Computed values

At the DFT (r2SCAN) level, Pd(HF2)F4 (C2/c, monoclinic) (remark: the magnetic order is undecided) shows a net magnetic moment of 0.00 μB per formula unit.